Computed values

Formula, Symmetry, Case, Functional, net magnetic moment of the defect with charge +2 [Bohr magnetons], net magnetic moment of the defect with charge 0 [Bohr magnetons]
ZrSiO4, I41/amd, F on O's site next to P on Si's site, HSE, 0, 0